WOs2Ga (P4/mmm) was studied in MACE-MPA-0 (machine-learned potential) (remark: without LO-TO splitting), where its ω_max(Γ) equals 198 cm^-1.
Within r2SCAN meta-GGA, the lanthanum-vacancy pair (La_Al–V_Al) in sapphire (alumina) (remark: La_Al–v_Al(0) can rearrange into a lower defect; the host may rearrange around La_Al–v_Al(0); La_Al–v_Al can rearrange into a lower defect) is found to have an ε(0/-) − E_v of 1.25 eV.
Within r2SCAN meta-GGA, ScZr2TiBi2 (I4mm) is found to have a calculated E_g of 0.00 eV.
The (0001) surface of Na2Zr3O2N2 (P-3m1) was studied in r2SCAN+rVV10, where its vacuum work function equals 3.76 eV.
Within r2SCAN+rVV10, Mg3(PO4)2·22H2O (P-1) is found to have a CBM effective mass of 0.52 m₀.
Within r2SCAN+U shifted to the HSE06 gap, Ba3Fe2TiO9 (P-3m1) is found to have a calculated absorption onset energy minus bandgap of 0.18 eV, an optical absorption edge at 10 μm⁻¹ (direct transitions only) of 2.10 eV, a linear absorption coefficient (direct transitions, 589 nm) of 10 per μm and a maximum theoretical PV efficiency for a 0.5-micrometer-thick absorber (direct absorption only) of 24.6 %.
Sc3ZnAl2 (P4/mmm) (-1.5% biaxial strain in the (110) plane) was studied in DFT (PBEsol), where its softest optical mode frequency at q = 0 (negative if unstable) equals 122.6 cm^-1.
Y3IrPd2In3 (P-62m) was studied in r2SCAN meta-GGA, where its absorption cross section per unit volume of a small sphere in water from 400 to 700 nm equals 18 μm²/μm³ and its absorption cross section per unit volume of a small sphere in water from 700 to 1350 nm equals 7.3 μm²/μm³.
Within r2SCAN meta-GGA, YScAuZn (F-43m) is found to have an unscreened Drude plasma energy of 4.70 eV, a lowest plasmon frequency of 12.41 eV, a quasi-static Q_LSPR (−ε_1/ε_2) at 633 nm of 0.21, a solar energy absorption of an opaque layer of 46 %, a T_vis of a 10 nm film of 46 % and an average interband ε₂ between 800 and 2500 nm of 20.
Zr4Mo4Al3Ga (Amm2) (-2.4% biaxial strain in the (001) plane) was studied in r2SCAN meta-GGA, where its unit-cell parameter a equals 5.272 Å, its lattice constant b equals 5.273 Å, its cell parameter along the c axis equals 15.16 Å, its crystal density equals 7.088 g/cm³, its average nearest-neighbour interatomic distance equals 2.694 Å and its minimum distance from Ga to its nearest neighbors equals 2.706 Å.
ZrPd2 (I4/mmm) was studied in r2SCAN meta-GGA, where its plasma frequency equals 4.5 eV, its root mean square electron velocity on the Fermi surface equals 0.48 ×10⁶ m/s, its ω_log equals 11 meV, its α²F(ω)/ω-weighted RMS phonon energy equals 15 meV, its electron-phonon coupling constant λ times mean square phonon energy equals 64 meV² and its phonon energy at which the cumulative electron-phonon coupling λ(ω) reaches half its total equals 13 meV.
Sm2Ru3Sn5 (I-43m) was studied in r2SCAN meta-GGA, where its net moment of the non-4f electrons equals 0.38 μB per formula unit, its magnetization excluding 4f moments equals 0.021 T and its percent spin polarization at the Fermi level excluding 4f moments equals -4.
Within r2SCAN meta-GGA, Ba2MgZn4Sn3 (P-4m2) is found to have an absorption cross section per unit volume of a small sphere in water from 400 to 700 nm of 12 μm²/μm³ and an absorption cross section per unit volume of a small sphere in water from 700 to 1350 nm of 5.3 μm²/μm³.
Within HISS, Pb4ZnSe2Te3 (R3m) is found to have a calculated E_g of 1.06 eV.
Within r2SCAN meta-GGA, La3CoAlS7 (P63) is found to have an electron effective mass along the c axis of 17 m₀.
bcc tantalum was studied in SevenNet-0 (machine-learned potential), where its incompressibility equals 198 GPa. In experiments on it, the bulk modulus is 200 GPa (298 K, isothermal).